Simulation summary

At the DFT (r2SCAN) level, Ba1 Ca1 O7 Ta2 (space group Immm) shows a Ba 5p orbital occupancy per atom of 5.9, a centroid of the occupied Ba 5p PDOS (E$_{VBM}$ = 0) of -10.31 eV, a Ta 5d orbital occupancy per atom of 2.4, a centroid of the occupied Ta 5d PDOS (E$_{VBM}$ = 0) of -3.74 eV, an O 2p orbital occupancy per atom of 5.0 and a centroid of the occupied O 2p PDOS (E$_{VBM}$ = 0) of -2.28 eV.
At the DFT (r2SCAN) level, ScV3B8 (space group P6/mmm) shows a Sc 3d orbital occupancy per atom of 2.0, a centroid of the occupied Sc 3d PDOS (E$_F$ = 0) of -2.97 eV, a V 3d orbital occupancy per atom of 3.9, a centroid of the occupied V 3d PDOS (E$_F$ = 0) of -3.31 eV, a B 2p orbital occupancy per atom of 2.6 and a centroid of the occupied B 2p PDOS (E$_F$ = 0) of -5.67 eV.
According to r2SCAN+rVV10, Ba6 Bi1 Se4 (space group Cmcm) has a Ba 5p orbital occupancy per atom of 6.0, a centroid of the occupied Ba 5p PDOS (E$_F$ = 0) of -14.38 eV, a Bi 6s orbital occupancy per atom of 1.8, a centroid of the occupied Bi 6s PDOS (E$_F$ = 0) of -10.13 eV, a Bi 6p orbital occupancy per atom of 4.9 and a centroid of the occupied Bi 6p PDOS (E$_F$ = 0) of -1.64 eV.
At the DFT (r2SCAN) level, CsAgInF6 (space group Imma) shows a Cs 5p orbital occupancy per atom of 6.0, a centroid of the occupied Cs 5p PDOS (E$_{VBM}$ = 0) of -6.27 eV, an Ag 4d orbital occupancy per atom of 9.3, a centroid of the occupied Ag 4d PDOS (E$_{VBM}$ = 0) of -2.34 eV, an In 5s orbital occupancy per atom of 0.4 and a centroid of the occupied In 5s PDOS (E$_{VBM}$ = 0) of -5.66 eV.
At the r2SCAN+rVV10 level, Cl8 Ga2 Pb1 U1 (space group P2/m) shows a Pb 6s orbital occupancy per atom of 2.0, a centroid of the occupied Pb 6s PDOS (E$_{VBM}$ = 0) of -7.23 eV, a Pb 6p orbital occupancy per atom of 1.2, a Ga 4s orbital occupancy per atom of 1.9, a centroid of the occupied Ga 4s PDOS (E$_{VBM}$ = 0) of -2.92 eV and a Ga 4p orbital occupancy per atom of 0.8.
According to DFT (r2SCAN), Bi1 C2 S1 Ti4 (space group P-6m2) has a Ti 3d orbital occupancy per atom of 2.8, a centroid of the occupied Ti 3d PDOS (E$_F$ = 0) of -2.85 eV, a C 2p orbital occupancy per atom of 3.4, a centroid of the occupied C 2p PDOS (E$_F$ = 0) of -3.68 eV, a Bi 6s orbital occupancy per atom of 1.8 and a centroid of the occupied Bi 6s PDOS (E$_F$ = 0) of -11.96 eV.
At the DFT (r2SCAN) level, Ga1 Sb2 Ti6 (space group P-62m) shows a Sb 5s orbital occupancy per atom of 1.5, a centroid of the occupied Sb 5s PDOS (E$_F$ = 0) of -10.43 eV, a Sb 5p orbital occupancy per atom of 3.8 and a centroid of the occupied Sb 5p PDOS (E$_F$ = 0) of -3.76 eV.
According to DFT (r2SCAN), Pd3 V1 (space group I4/mmm) has a V 3d orbital occupancy per atom of 3.7, a centroid of the occupied V 3d PDOS (E$_F$ = 0) of -1.85 eV, a Pd 4d orbital occupancy per atom of 9.3 and a centroid of the occupied Pd 4d PDOS (E$_F$ = 0) of -3.17 eV.
According to DFT (r2SCAN), Co1 Ni2 Sc8 (space group C2/m) has a Sc 3d orbital occupancy per atom of 1.9, a centroid of the occupied Sc 3d PDOS (E$_F$ = 0) of -1.30 eV, a Co 3d orbital occupancy per atom of 7.9, a centroid of the occupied Co 3d PDOS (E$_F$ = 0) of -1.89 eV, a Ni 3d orbital occupancy per atom of 8.8 and a centroid of the occupied Ni 3d PDOS (E$_F$ = 0) of -2.03 eV.
According to DFT (r2SCAN), La8 Pt2 Rh1 (space group C2/m) has a La 5d orbital occupancy per atom of 2.2, a centroid of the occupied La 5d PDOS (E$_F$ = 0) of -1.50 eV, a La 4f orbital occupancy per atom of 0.1, a centroid of the occupied La 4f PDOS (E$_F$ = 0) of -1.76 eV, a Rh 4d orbital occupancy per atom of 8.3 and a centroid of the occupied Rh 4d PDOS (E$_F$ = 0) of -2.89 eV.
According to r2SCAN+rVV10, Cl5 Cs2 Mg1 Tl1 (space group Immm) has a Cs 5p orbital occupancy per atom of 6.0, a centroid of the occupied Cs 5p PDOS (E$_{VBM}$ = 0) of -6.35 eV, a Tl 6s orbital occupancy per atom of 2.0, a centroid of the occupied Tl 6s PDOS (E$_{VBM}$ = 0) of -2.87 eV, a Tl 6p orbital occupancy per atom of 0.6 and a Cl 3p orbital occupancy per atom of 5.7.
At the r2SCAN+U level, Ce1 O6 Rb3 Y2 (space group C2/m) shows an Y 4d orbital occupancy per atom of 1.2, a centroid of the occupied Y 4d PDOS (E$_{VBM}$ = 0) of -4.47 eV, an O 2p orbital occupancy per atom of 5.0 and a centroid of the occupied O 2p PDOS (E$_{VBM}$ = 0) of -4.00 eV.
At the DFT (r2SCAN) level, Ca2 O7 Ta2 (space group Cmcm) shows a Ta 5d orbital occupancy per atom of 2.4, a centroid of the occupied Ta 5d PDOS (E$_{VBM}$ = 0) of -3.84 eV, an O 2p orbital occupancy per atom of 5.0 and a centroid of the occupied O 2p PDOS (E$_{VBM}$ = 0) of -2.32 eV.
According to DFT (r2SCAN), Al1 Hf3 Zn2 (space group P4/mmm) has a Hf 5d orbital occupancy per atom of 3.5, a centroid of the occupied Hf 5d PDOS (E$_F$ = 0) of -2.00 eV, a Zn 3d orbital occupancy per atom of 9.9, a centroid of the occupied Zn 3d PDOS (E$_F$ = 0) of -7.41 eV, an Al 3p orbital occupancy per atom of 2.3 and a centroid of the occupied Al 3p PDOS (E$_F$ = 0) of -3.13 eV.
At the r2SCAN+rVV10 level, Nb1 Te3 Zr1 (space group C2/m) shows a Te 5p orbital occupancy per atom of 4.3 and a centroid of the occupied Te 5p PDOS (E$_F$ = 0) of -3.67 eV.
According to DFT (r2SCAN), Y2CuGa2 (space group P4/mbm) has an Y 4d orbital occupancy per atom of 2.1, a centroid of the occupied Y 4d PDOS (E$_F$ = 0) of -1.70 eV, a Cu 3d orbital occupancy per atom of 9.7, a centroid of the occupied Cu 3d PDOS (E$_F$ = 0) of -2.82 eV, a Ga 4s orbital occupancy per atom of 1.2 and a centroid of the occupied Ga 4s PDOS (E$_F$ = 0) of -6.25 eV.